First-principles data

* trigonal NbCr2Ba4S9 (space group P321): r²SCAN electron effective mass 2.80 m_e
* tetragonal Al2GaN3 (space group I-4m2), under biaxial strain of -3% in the (001) plane: GGA-PBEsol (remark: doubtful) electron effective mass 0.38 m_e
* trigonal PaInKCl6 (space group P-31c): r²SCAN+rVV10 electron effective mass 24.00 m_e
* orthorhombic RbH2SI (space group Pmma): r²SCAN+rVV10 electron effective mass 0.45 m_e